Fe6RhPt in P4/mmm by DFT (r2SCAN) → mean imaginary dielectric constant ε₂ due to interband transitions at wavelengths of 800 to 2500 nm 39
Rb2Ag2ZrSe2S2 in C2 by r²SCAN with spin–orbit coupling → r2SCAN gap with SOC 2.27 eV
columbite-type CaNb2O6 (100) with a hexagonal Cr2AlC (0001) overlayer by r²SCAN+rVV10 with HSE06 band edges (remark: this method failed a lab check: a barrier's change between two metals on one substrate) → n-type Schottky barrier height 4.11 eV, p-type Schottky barrier height 1.18 eV
Ga3AlP2N2 in Cmm2 by DFT (r2SCAN) (remark: without LO-TO splitting) → highest optical phonon frequency at Γ 559 cm⁻¹
Lu4Po3S4 in C2/m by r²SCAN+rVV10 → formation energy relative to the convex hull 6 meV/atom, cohesive energy 5.23 eV atom⁻¹, ρ_calc 8.27 g/cm^3, formation energy per atom including spin-orbit coupling -1.724 eV atom⁻¹
(001) ordered LiTe0.5S1.5 surface in P2_1/c, film thickness 7.7 Å by rMS-RPBEl → surface electron affinity χ 4.13 eV
MgCl2 in I-42d by N12 (remark: doubtful: it relaxed to a cell whose proportions differ from the given one's by over 8%; without LO-TO splitting) → highest optical phonon frequency at Γ 353 cm⁻¹
ScMgPd14 in P4/mmm by DFT (r2SCAN) → spectral width of the hyperbolic regime 0.00 eV, mean imaginary dielectric constant ε₂ due to interband transitions at wavelengths of 800 to 2500 nm 49